DFT results

formula	symmetry	functional	remark	result
Mn2Co3Ir	P3m1	r2SCAN meta-GGA	-	magnetic moment per formula unit 5.41 μB
HgAg2SiSeS3	Cm, no. 8	HSE06 hybrid DFT	-	magnetic moment 0.00 μB per formula unit
potassium sodium samarium chloride (K2NaSmCl6)	Fm-3m, no. 225	SCAN+rVV10	another spin order may be lower	total spin moment 5.0 μB per formula unit
cobalt beryllium boride (Co2Be9B)	R3m, no. 160	r2SCAN meta-GGA	-	magnetic moment per formula unit 0.00 μB